According to rVV10, K2ThBr6 (#162) has a conventional cell volume of 349.8 Å³ and a number of formula units Z of 1.